Calculated properties

Q: What does DFT-r2SCAN give for AgBO2 (space group I-42d)?
A: The highest polar longitudinal frequency is 999 cm-1.

Task: estimate the r²SCAN and HSE06 result for Ba2O6PrRu (space group C2/m).
Answer: highest polar longitudinal frequency 706 cm-1

Q: What does r²SCAN+U and PBEsol+U give for A-site-ordered perovskite Cu3Fe4O12Y?
A: The highest polar longitudinal frequency is 611 cm-1.

Task: estimate the DFT-r2SCAN result for half-Heusler AsHfRh (space group F-43m).
Answer: highest polar longitudinal frequency 240 cm-1

Task: estimate the DFT-r2SCAN result for Ba4LiO12Sb3 (space group Im-3m).
Answer: highest polar longitudinal frequency 735 cm-1

Q: What does r²SCAN and HSE06 give for sternbergite (AgFe2S3) (space group Cmce)?
A: The highest polar longitudinal frequency is 411 cm-1.

Q: What does DFT-r2SCAN give for Bi4MgO9 (space group P2/c)?
A: The highest polar longitudinal frequency is 657 cm-1.

Task: estimate the r²SCAN and HSE06 result for GdNbO4 (space group P2/c).
Answer: highest polar longitudinal frequency 849 cm-1